{"compound": "Br6SeTl2", "space_group": "I4/m, no. 87", "method": "DFT (LDA)", "unit cell volume (18 atoms) [Å³]": 503.2}
{"compound": "In8SSe7", "space_group": "P3m1, no. 156", "method": "DFT (LDA)", "cell volume [Å³]": 444.9, "number of formula units Z": 1}
{"compound": "BaO6SnZr2", "space_group": "Pmm2, no. 25", "method": "DFT-PBEsol", "conventional cell volume [Å³]": 145.7, "number of atoms in the cell": 10, "volume per atom [Å³]": 14.57}
{"compound": "GaRh6Sn", "space_group": "Cmmm, no. 65", "method": "DFT-r2SCAN", "unit cell volume [Å³]": 231.2, "number of atoms in the cell": 16, "volume per atom [Å³]": 14.45}
{"compound": "GeNiPd", "space_group": "Pmn2_1, no. 31", "method": "DFT-PBEsol", "unit-cell volume (Z = 4) [Å³]": 157.8}
{"compound": "PtRu2Y4", "space_group": "R-3m, no. 166", "method": "DFT-r2SCAN", "conventional cell volume (hexagonal axes) [Å³]": 471.9, "number of formula units Z": 3, "volume per atom [Å³]": 22.47}
{"compound": "BFeMn", "space_group": "Ima2, no. 46", "method": "DFT-PBEsol", "volume of the unit cell [Å³]": 101.5, "number of atoms in the cell": 12, "volume per atom [Å³]": 8.456}
{"compound": "Ca2Mg4Pd3Pt", "space_group": "Amm2, no. 38", "method": "PET-OMat-S (machine-learned potential)", "conventional cell volume (Z = 2) [Å³]": 425.4, "volume per atom [Å³]": 21.27}
{"compound": "ScGaAlN3", "space_group": "I4mm", "method": "DFT (LDA)", "unit cell volume (Z = 2) [Å³]": 114.3}
{"compound": "LiAg3O4", "space_group": "P-1", "method": "DFT-r2SCAN", "volume of the unit cell [Å³]": 103.0, "number of atoms in the cell": 8}
{"compound": "akimotoite (MgSiO3)", "space_group": "R-3", "method": "DFT (LDA)", "volume of the unit cell (hexagonal axes) [Å³]": 257.6, "number of atoms in the cell": 30}
{"compound": "BiIrP", "space_group": "P2_1/c, no. 14", "method": "PET-MAD-S 1.6 (machine-learned potential)", "unit cell volume (12 atoms) [Å³]": 240.1}
{"compound": "delafossite AlAuO2", "space_group": "R-3m, no. 166", "method": "DFT-r2SCAN", "unit cell volume (hexagonal axes, 12 atoms) [Å³]": 133.6}
{"compound": "Rh5Si3Zr2", "space_group": "Cmc2_1, no. 36", "method": "DFT-r2SCAN", "cell volume [Å³]": 596.8, "number of atoms in the cell": 40}
{"compound": "FeLiN", "space_group": "Pmma, no. 51", "method": "DFT-r2SCAN", "unit-cell volume (Z = 2) [Å³]": 65.28}
{"compound": "PdNiSi2", "space_group": "P21/m", "method": "PET-OMAD-S (machine-learned potential)", "unit cell volume [Å³]": 105.9, "number of formula units Z": 2}
{"compound": "GeS4Si3", "space_group": "Cm, no. 8", "method": "HSE06+D3(BJ)", "cell volume V [Å³]": 347.9, "number of formula units Z": 2, "volume per atom [Å³]": 21.74}
{"compound": "ClILiNa", "space_group": "P4/mmm, no. 123", "method": "DFT-PBEsol", "unit cell volume [Å³]": 98.83, "number of formula units Z": 1}
{"compound": "Cd3S2Te", "space_group": "P3m1, no. 156", "method": "DFT (LDA)", "unit cell volume [Å³]": 161.1, "number of atoms in the cell": 6}
{"compound": "Cu2Te3Zr", "space_group": "P2_1/m, no. 11", "method": "rVV10", "volume of the conventional unit cell (Z = 2) [Å³]": 317.4}
{"compound": "GeN4SiZn2", "space_group": "I-4, no. 82", "method": "DFT (LDA)", "volume of the unit cell (16 atoms) [Å³]": 167.1}
{"compound": "Fe2MnSn3", "space_group": "Cmmm, no. 65", "method": "DFT-r2SCAN", "cell volume V (Z = 2) [Å³]": 225.7}
{"compound": "Pb2BiI", "space_group": "R-3m", "method": "DFT-r2SCAN", "cell volume (hexagonal axes) [Å³]": 451.6, "number of formula units Z": 3}
{"compound": "MgO6Si2Zn", "space_group": "Cm, no. 8", "method": "MACE-MPA-0 (machine-learned potential)", "conventional cell volume [Å³]": 197.3, "number of atoms in the cell": 20}